Simulation summary

| Formula | Symmetry | Case | Method | Volume per atom [A^3/atom] |
|---|---|---|---|---|
| ZnRb2GeSe4 | P4/nbm, tetragonal | - | r2SCAN | 28.5 |
| Sr2Pd3Al4Ge | P-4m2 | - | r2SCAN | 20.3 |
| MgZnHgO3 | P2/m | +2% uniaxial strain along [001] | r2SCAN | 11.9 |
| VSeS | P-3m1 | 2 + 2 superlattice | rev-vdW-DF2 | 18.2 |